Computed values

compound & symmetry & theory & atomic volume [Å³ per atom] \\
\hline
HfZrTaTe$_6$ & P3m1 & rev-vdW-DF2 & 29 \\